Calculated properties

When the Zr-Ir-Cu-Al compound Zr₃Ir₂CuAl₃ (space group P6̄2m) is calculated with r2SCAN, the electronic density of states at the Fermi level N(E_F) is 0.34 per eV per atom.
When Ba2PtIrN2 (space group Pmmm) is calculated with r2SCAN, the electronic density of states at the Fermi level N(E_F) is 0.29 per eV per atom.
When La₂YCo₂B₂N₃ (space group I4/mmm) is calculated with r2SCAN, the electronic density of states at the Fermi level N(E_F) is 0.24 per eV per atom.
We ran r2SCAN on LiMgCd6 (space group P-6m2) and found that its electronic density of states at the Fermi level N(E_F) is 0.26 per eV per atom.
We ran r2SCAN on BaCa₄Ge₃ (barium calcium germanide) (space group P4/mmm) and found that its electronic density of states at the Fermi level N(E_F) is 0.36 per eV per atom.
We ran r2SCAN on HfTa5C6 (space group C2/m) and found that its electronic density of states at the Fermi level N(E_F) is 0.29 per eV per atom.
We ran r2SCAN+rVV10 on NiVTe₄ (nickel vanadium telluride) (space group C2/m) and found that its electronic density of states at the Fermi level N(E_F) is 0.39 per eV per atom.
We ran r2SCAN on Sr₃TcO₆ (strontium technetium oxide) (space group P2₁/c) and found that its electronic density of states at the Fermi level N(E_F) is 0.20 per eV per atom.